NbCu2GdSr2O8 in I4/mcm was studied in r2SCAN+U, where its energy above hull equals 5 meV/atom and its density equals 6.49 g/cm³. Within r2SCAN with HSE06 band edges, Al on Ge's site in clinopyroxene MgGeO3 in C2/c is found to have a transition level above valence band (0/-1) of 1.38 eV and a transition level below conduction band (0/-1) of 3.21 eV. Within DFT (r2SCAN), CuIr2Ni in P4mm is found to have a states at the Fermi level per eV per atom of its element (Ni 3d) of 1.32, a states at the Fermi level per eV per atom of its element (Ir 5d) of 0.94 and a states at the Fermi level per eV per atom of its element (Cu 3d) of 0.22. Within DFT (r2SCAN), Rb5SbO5 in C2 is found to have a mean Bader charge (Rb) of 0.82 e, a mean Bader charge (Sb) of 2.78 e and a mean Bader charge (O) of -1.37 e. C30H26MnN4O4S2 in P-1 was studied in r2SCAN+rVV10, where its field gradient Vzz (Mn) equals 8.86 ×10²¹ V/m², its field gradient's asymmetry (Mn) equals 0.31, its quadrupole coupling size (Mn) equals 70.7 MHz, its highest NQR line (Mn) equals 20.8 MHz, its field gradient Vzz (S) equals 20.5 ×10²¹ V/m² and its field gradient's asymmetry (S) equals 0.03. ZnAgIrLa2 in P2_1/m was studied in DFT (r2SCAN), where its states at the Fermi level per eV per atom of its element (La 5d) equals 0.84, its states at the Fermi level per eV per atom of its element (La 4f) equals 0.083, its states at the Fermi level per eV per atom of its element (Ir 5d) equals 0.21, its states at the Fermi level per eV per atom of its element (Ag 4d) equals 0.038 and its states at the Fermi level per eV per atom of its element (Zn 3d) equals 0.007. Within hybrid DFT (HSE06), Ag3CeI8 in R-3m is found to have a computed band gap of 0.00 eV. Within DFT-LDA, the AlMo2Ti3(110) surface in P4/mmm (film thickness 9.1 Å) (remark: doubtful: it includes the strain energy of another functional's geometry) is found to have a surface energy of 2.37 J/m2.